Simulation summary

| crystal | space group | method | electronic DOS at the Fermi energy [per eV per atom] |
|---|---|---|---|
| Co2PtSn4 | R-3m | r2SCAN | 0.52 |